At the PET-MAD-S 1.6 (machine-learned potential) level, monoclinic YSc$_6$InN$_8$ in No. 12 shows a cell volume V of 381.6 Å³, a number of formula units Z of 2 and a volume per atom of 11.92 Å³.

According to r²SCAN, KZnSb in P63/mmc has a cell volume V of 187.0 Å³ and a number of formula units Z of 2.

At the revTPSS level, cubic platinum (Pt) in No. 225 shows a unit-cell volume of 60.08 Å³ and a number of atoms in the cell of 4.

According to r²SCAN, CsNaPbF6 in P312 has a unit cell volume of 192.2 Å³, a number of formula units Z of 1 and a volume per atom of 21.35 Å³.

According to rVV10, monoclinic C$_{18}$H$_{10}$I$_2$O$_2$S$_2$ in No. 14 has a cell volume (Z = 2) of 851.5 Å³.

According to PW91, tetragonal sodium bismuth titanate (NaBiTi$_2$O$_6$) in No. 99 (remark: doubtful: it relaxed to a cell whose proportions differ from the given one's by over 8%) has a cell volume of 128.6 Å³ and a number of atoms in the cell of 10.

According to GGA-PBE, hexagonal ordered Ba$_{0.5}$Sr$_{0.5}$GeS$_3$ in No. 187 has a volume of the unit cell (10 atoms) of 235.7 Å³.

At the optB88-vdW level, hexagonal Ti$_2$NbCu$_6$ in No. 191 shows a conventional cell volume of 120.1 Å³, a number of atoms in the cell of 9 and a volume per atom of 13.34 Å³.

At the CHGNet 0.3.0 (machine-learned potential) level, tetragonal tantalum tetratelluride (TaTe$_4$) in No. 124 (remark: doubtful: it relaxed to a cell whose proportions differ from the given one's by over 8%) shows a cell volume of 298.5 Å³ and a number of formula units Z of 2.

According to vdW-DF-C09, Sr2OsO2S2 in Imm2 has a unit cell volume of 253.1 Å³ and a number of formula units Z of 2.

According to HSE06, tetragonal ordered Ga$_{0.75}$Al$_{0.25}$P in No. 121 has a unit cell volume of 326.7 Å³, a number of atoms in the cell of 16 and a volume per atom of 20.42 Å³.

According to PBE+D3(BJ), hexagonal strontium oxide (SrO) in No. 194 has a volume of the conventional unit cell (4 atoms) of 67.01 Å³ and a volume per atom of 16.75 Å³.